Computed values

Pd-Zn-Al compound Pd3Zn2Al (space group Cmmm, no. 65) by r2SCAN -> calculated energy band gap 0.0 eV
zirconia (space group P21/c, no. 14), temperature: 300 by Boltzmann equation in PET-MAD, on a structure that the potential relaxed and DFT didn't -> relative weight of the Wigner coherence term in κ_lat at room temperature (BTE with an ML interatomic potential) 4.89 %, four-phonon scattering rate normalized to the total rate for heat-carrying phonons at room temperature (BTE with MLP force constants) 3.9 %, κ-weighted median phonon MFP (MLIP, BTE, 300 K) 21.4 nm, a-axis lattice thermal conductivity at room temperature (BTE, machine-learned potential) 9.65 W/mK, lattice thermal conductivity along the b axis at room temperature from the Boltzmann transport equation with a machine-learning potential 10.99 W/mK, lattice thermal conductivity κL in the c direction at room temperature from the phonon BTE with a machine learning interatomic potential 9.24 W/mK; vs experimental value: thermal conductivity 7.1 W/(m K) (monoclinic, ceramic, 298 K)
barium chromium thorium nitride BaCrThN4 (space group P21/m, no. 11) by r2SCAN -> size of the Cr NMR quadrupolar coupling CQ 15.6 MHz, highest ν_NQR(Cr) 7.78 MHz, principal component of the electric field gradient at the thorium site 31.2 ×10²¹ V/m², EFG asymmetry parameter η at the Th site 0.70, size of the Th NMR quadrupolar coupling CQ 2344 MHz, highest ν_NQR(Th) 652 MHz
CaGeO3 (space group I41/a), Al on Ge's site, site 8d at 0 0 0.5 by r2SCAN with HSE06 band edges (remark: further charges may be stable) -> zero-phonon line (ZPL) for electron capture at q = 0 3.41 eV, reorganisation energy λ for electron capture by a centre of charge 0 1.23 eV, mean phonon energy of the q → q − 1 electron-capture transition with q = 0 60 meV, lower bound on the electron–phonon coupling strength (Huang–Rhys S) for electron capture at defect charge 0 20.6, classical ΔEb for nonradiative electron capture at charge 0 0.96 eV, vertical emission energy for radiative electron capture by the 0 state 2.17 eV
SrYScTe4 (space group P2/m) by r2SCAN+rVV10 -> Sr rms displacement from equilibrium along a, ⟨u_a²⟩^(1/2), at 298 K 0.125 Å, rms displacement of Sr along the b axis at 298 K 0.104 Å, u_rms of Sr along c at 298 K 0.103 Å, Y rms displacement from equilibrium along a, ⟨u_a²⟩^(1/2), at 298 K 0.102 Å, rms displacement of Y along the b axis at 298 K 0.097 Å, u_rms of Y along c at 298 K 0.113 Å
double perovskite La2ZnIrO6 (11-3), terminated by O over 3 O by r2SCAN -> outward shift δz of outer O atoms with respect to mid-slab -0.20 Å
Mg7SiN6 (space group Ibam, no. 72), at a temperature of 300 K by r2SCAN -> phonon thermal conductivity (κph) 8.4 W/mK, lattice thermal conductivity κl in the absence of isotopic disorder 8.5 W/mK, phonon thermal conductivity for a grain size of 100 nm 5.5 W/mK, lattice contribution to the thermal diffusivity 3.2 mm²/s, CV 2.64 MJ/(m³ K), heat-capacity-weighted anharmonic linewidth-to-frequency ratio in percent 1.9
La-Pt-In compound La8PtIn2 (space group C2/m, no. 12) by r2SCAN -> interband imaginary permittivity ε″ at 3 eV 10, interband imaginary permittivity ε″ at 5 eV 5.5
Y-Sc-In-Al compound YScInAl (space group F-43m, no. 216), neutral Al(Y), supercell size: 32 atoms by HSE06 -> density of electronic states g(E) within roughly 0.4 eV on either side of the Fermi level 0.435 states/eV per atom
strontium phosphide SrP3 (space group C2/m, no. 12) by r2SCAN -> Sr rms displacement from equilibrium along a, ⟨u_a²⟩^(1/2), at 298 K 0.090 Å, rms displacement of Sr along the b axis at 298 K 0.114 Å, u_rms of Sr along c at 298 K 0.114 Å, P rms displacement from equilibrium along a, ⟨u_a²⟩^(1/2), at 298 K 0.098 Å, rms displacement of P along the b axis at 298 K 0.091 Å, u_rms of P along c at 298 K 0.104 Å
CaMnOS (space group Cmc21, no. 36), at a temperature of 300 K by r2SCAN -> cubic anharmonicity of the forces at classical thermal amplitudes as a percentage of the harmonic term 22, four-phonon scattering as a percentage of all scattering of heat-carrying phonons 10, percentage of lattice thermal conductivity from wave-like tunnelling 3
Ca3SbBO3 (space group P63/mmc, no. 194), F(O) by r2SCAN with HSE06 band edges (remark: further charges may be stable) -> (1+/1-) defect level above the top of the valence band 2.38 eV, (1+/1-) defect level below the bottom of the conduction band 0.52 eV
CrAu3 (space group Pm-3m) by r2SCAN -> spontaneous magnetization 0.79 T, DOS spin polarization at EF -22 %
La-Mg-Ru compound LaMg4Ru (space group Pmma, no. 51), Ru-99 Moessbauer spectrometry by r2SCAN -> Ru Mössbauer shift δ (w.r.t. Ru metal) -0.39 mm/s, nuclear quadrupole coupling constant of ruthenium 1.12 mm/s, principal component of the electric field gradient at the ruthenium site 14.5 ×10²¹ V/m², EFG asymmetry parameter η at the Ru site 0.23
double perovskite Ba2ScSbO6, temperature: 300 by Boltzmann equation in the hybrid HSE06 -> average lattice thermal conductivity at room temperature from the Boltzmann transport equation (HSE06) 8.32 W/mK, lowest principal lattice thermal conductivity (LTC) at room temperature from an HSE06 phonon BTE calculation 8.32 W/mK, κph anisotropy ratio (max/min, 300 K, HSE06-BTE) 1.00, average phonon linewidth as a percentage of frequency at room temperature from a BTE calculation at the HSE06 level 1.56 %, fractional contribution of the wave-like channel to κph at room temperature (BTE, HSE06 force constants) 3.44 %
thallium actinium selenide Tl5AcSe4 (space group C2/m, no. 12) by r2SCAN+rVV10 -> ΔE_hull 31 meV atom⁻¹, E_coh 3.53 eV per atom, crystal density 8.05 g/cm3, formation energy with SOC -0.835 eV per atom
Ba2Ca(BO3)2 (space group C2/m, no. 12), V(B) by HSE06 -> (2+/1+) defect level below the bottom of the conduction band 5.43 eV, (1+/1-) defect level above the top of the valence band 2.26 eV, (1+/1-) defect level below the bottom of the conduction band 3.63 eV, (1-/3-) defect level above the top of the valence band 2.94 eV, (1-/3-) defect level below the bottom of the conduction band 2.96 eV
hafnium cobalt phosphide HfCoP (space group Pnma, no. 62), (210)-oriented surface, spin-unpolarized by r2SCAN -> WF 4.0 eV
neptunium americium oxide NpAm4O10 (space group I4/mmm, no. 139) by r2SCAN -> Fermi-level density of states g(EF) in the presence of SOC 0.75 per eV per atom
Cu2HgGeSeS3 (space group Cm, no. 8), V(Hg), Δμ at the growth limit of lowest defect ΔHf by r2SCAN with HSE06 band edges -> formation energy with the Fermi level at midgap 1.18 eV
Mg-Zr-Pd-Al compound MgZrPd2Al2 (space group P-3m1, no. 164) by r2SCAN -> principal component of the electric field gradient at the magnesium site -1.43 ×10²¹ V/m², EFG asymmetry parameter η at the Mg site 0.00, size of the Mg NMR quadrupolar coupling CQ 6.88 MHz, highest ν_NQR(Mg) 2.06 MHz, principal component of the electric field gradient at the zirconium site -5.25 ×10²¹ V/m², EFG asymmetry parameter η at the Zr site 0.00
MnGe3Br8 (space group R-3m, no. 166) by r2SCAN+U+rVV10 -> overall nucleus-to-nucleus thickness of the 2D sheet 3.25 Å, strain ε of the layer when freed from the bulk 0.0 %, interlayer spacing in the crystal 6.31 Å, shortest distance between atoms in adjacent layers 3.84 Å
HgGeS (space group P3m1) by optB86b-vdW -> softest optical mode frequency at q = 0 (negative if unstable) 25.18 cm⁻¹
BeTi2B2O8 (space group I-42m, no. 121) by r2SCAN+U -> crystal density 3.89 g/cm3, energy relative to the most stable decomposition products 68 meV atom⁻¹